Calculated properties

2H-LiNbS<sub>2</sub> (No. 194); r2SCAN, of the electrons alone, at long wavelengths; optical anisotropy Δn 1.243